Computed values

[AMSET in r2SCAN with spin-orbit coupling] IrAlSi [Aea2], temperature: 300, carriers: holes, doping: 19: hole mobility at room temperature (AMSET) = 1399 cm²/Vs, p-type Seebeck coefficient S (10¹⁹ cm⁻³, 300 K, AMSET) = 84 μV K⁻¹, maximum p-type power factor at room temperature from AMSET = 10.9 μW/(cm K²)